DFT results

InSn2Sb (I-42d)
functional: r2SCAN+rVV10
net moment: 0.00 μB per formula unit